DFT results

| Compound | Space group | Functional | Vibrational entropy (50 K) [J/(mol K)] | Vibrational entropy (100 K) [J/(mol K)] | Vibrational entropy (200 K) [J/(mol K)] | Vibrational entropy (298 K) [J/(mol K)] | Vibrational entropy (600 K) [J/(mol K)] | Vibrational entropy (1000 K) [J/(mol K)] |
|---|---|---|---|---|---|---|---|---|
| Co2FeGa | Fm-3m | r²SCAN | 3.6 | 23.2 | 69.2 | 103.6 | 170.0 | 220.0 |
| Mn2Os(CN)6 | P-31m | r²SCAN | 22 | 76 | 189 | 282 | 484 | 651 |
| Au2SeS | Cm | r²SCAN+rVV10 | 32.0 | 67.6 | 120.4 | 156.4 | 223.2 | 273.6 |
| Mg₆GeO₈ | Fm-3m | r²SCAN | 3 | 24 | 111 | 204 | 423 | 604 |
| Ag₂MgSnSe₄ | I-4 | r²SCAN+rVV10 | 73.6 | 152.0 | 264.8 | 339.2 | 474.4 | 576.0 |
| luzonite-type InGa₃As₄ | - | r²SCAN+rVV10 | 32.8 | 94.4 | 198.4 | 270.4 | 404.8 | 505.6 |
| BaY₃(BO₃)₄ | R32 | r²SCAN | 36 | 118 | 270 | 394 | 666 | 898 |
| AgCd₂GaO₄ | I-42m | r²SCAN | 42.4 | 93.6 | 174.4 | 235.2 | 360.8 | 459.2 |
| SrPdP | P6₃/mmc | r²SCAN | 13.5 | 41.1 | 82.5 | 110.1 | 160.8 | 198.6 |
| Tb2S3 | Pnma | r²SCAN | 16.0 | 51.5 | 114.5 | 159.0 | 242.5 | 305.5 |
| SrCa₄(PO₄)₃F | P6₃ | r²SCAN | 23 | 97 | 258 | 391 | 685 | 932 |
| Sr2LaTaN4 | Pmn21 | r²SCAN | 22.4 | 66.4 | 144.0 | 204.0 | 328.0 | 425.6 |
| AgBiIn₄S₈ | R3m | r²SCAN | 73 | 182 | 363 | 487 | 722 | 899 |
| InCrO4 | Cmcm | r²SCAN+U | 8.4 | 30.6 | 78.6 | 118.8 | 206.4 | 278.4 |
| AsP | R-3m | r²SCAN+rVV10 | 5.8 | 18.4 | 41.6 | 58.6 | 91.6 | 116.6 |
| KAs₄O₆Br | P6/mmm | r²SCAN+rVV10 | 46 | 119 | 235 | 323 | 505 | 652 |